Simulation summary

compound; space group; system; functional; remark; result
Mg5Pt6Sb; Immm, No. 71; -; DFT (r2SCAN); -; "interband contribution to ε2 at 3 eV 13; interband contribution to ε2 at 5 eV 6.1"
Zn5Se3STe; Cm, No. 8; -1% biaxial strain in the (001) plane; GW (G₀W₀@HSE06); -; computed band-gap energy 2.5 eV
Mg2SnGeP4; I-4; O on P's site, in the growth that favours it most; r2SCAN with HSE06 band edges; -; E_form (EF at midgap) 2.74 eV
Ba3Sr5Sn16; Pm, No. 6; -; AM05; doubtful: it includes the strain energy of another functional's geometry; formation energy -0.5 eV/atom
Mg2Co2Si; P4/mbm, No. 127; -; DFT (r2SCAN); -; "occupation n_3d per Co atom 8.1; band center ε_3d − EF of occupied Co states -2.36 eV; occupation n_3p per Si atom 3.5; band center ε_3p − EF of occupied Si states -4.21 eV"
Ti2AlSi3; Amm2, No. 38; wavelength: 300, thickness: 10; DFT (PBEsol); -; "lowest plasma energy ħω_p over all polarisations 2.67 eV; median-to-maximum ratio of the plasma frequencies along the three principal axes 0.70; optical reflectance for 300 nm light 51 %; −Re(ε)/Im(ε) at a wavelength of 300 nm 0.00; CIELAB L* 77; CIE a* 0.00"
RhTe2/single-layer BiOBr junction; -; -; r2SCAN+rVV10; -; "rigid work of separation 0.225 J/m2; interfacial spacing 3.484 Å; contact work function 5.197 eV; vacuum level with the sheet relative to that without it -0.130 eV"
HfSe2 (hafnium diselenide); Pnma, No. 62; -; SevenNet-l3i5 (machine-learned potential); -; volume 21 A^3/atom